DFT results

| compound | symmetry | functional | result |
|---|---|---|---|
| Pd9In2Sn | No. 164 | HISS | cell volume 191.1 Å³; number of atoms in the cell 12 |
| SrRu2NbO6 | No. 225 | SevenNet-0 (machine-learned potential) | cell volume (Z = 4) 474.3 Å³ |
| BaGeSi | No. 156 | r2SCAN meta-GGA | cell volume 371.9 Å³; number of atoms in the cell 12 |
| Ti2BC | No. 38 | r2SCAN meta-GGA | cell volume 78.57 Å³; number of formula units Z 2 |
| cotunnite lead dichloride | - | HSE06 hybrid DFT | cell volume (Z = 4) 340.1 Å³; volume per atom 28.34 Å³ |
| In4Ga2P3As3 | No. 8 | MACE-MPA-0 (machine-learned potential) | cell volume (Z = 2) 627.0 Å³ |
| HgPb4Se4Te | No. 107 | GGA-PBEsol | cell volume (20 atoms) 570.1 Å³ |
| TaNbCu3Al3 | No. 99 | r2SCAN meta-GGA | cell volume 117.1 Å³; number of formula units Z 1 |
| Ga5PSb4 | No. 160 | GGA-PBEsol | cell volume (hexagonal axes) 803.9 Å³; number of formula units Z 3; volume per atom 26.80 Å³ |
| Sn2Ge9Si | No. 156 | SevenNet-0 (machine-learned potential) | cell volume (Z = 1) 304.9 Å³ |
| CrTiF5 | No. 12 | r2SCAN+U | cell volume 202.2 Å³; number of formula units Z 2; volume per atom 14.44 Å³ |
| sodium lanthanum disulfide | No. 65 | r2SCAN meta-GGA | cell volume 608.2 Å³; number of atoms in the cell 24 |
| copper cobaltite | No. 74 | r2SCAN meta-GGA | cell volume 268.8 Å³; number of formula units Z 4 |
| MgPdSn2 | Cmcm | r2SCAN meta-GGA | cell volume 345.3 Å³; number of formula units Z 4; volume per atom 21.58 Å³ |
| CuMgNiCoSe4 | No. 194 | r2SCAN+rVV10 | cell volume (32 atoms) 556.5 Å³; volume per atom 17.39 Å³ |
| InAlBi2 | No. 166 | r2SCAN+rVV10 | cell volume (hexagonal axes) 849.1 Å³; number of formula units Z 6 |
| RuRhAl | Cmcm | r2SCAN+rVV10 | cell volume (Z = 4) 164.8 Å³ |
| Au6InSb | No. 187 | HSE06 hybrid DFT | cell volume 151.6 Å³; number of formula units Z 1; volume per atom 18.96 Å³ |
| ZrSnSiGeO8 | No. 119 | rigid-ion Morse (force field) | cell volume (24 atoms) 272.4 Å³ |
| Ag6MgO4 | No. 186 | GGA-PBE | cell volume 320.0 Å³; number of atoms in the cell 22 |
| ScPb2TaS6 | No. 225 | GGA-PBEsol | cell volume 905.9 Å³; number of formula units Z 4; volume per atom 22.65 Å³ |
| AgPbInS3 | No. 8 | PET-OMat-S (machine-learned potential) | cell volume (12 atoms) 336.6 Å³ |
| NiAg2Cu5 | Cm | EAM (force field) | cell volume 215.2 Å³; number of formula units Z 2 |
| Co5FeS8 | F-43m | r2SCAN meta-GGA | cell volume 853.4 Å³; number of formula units Z 4 |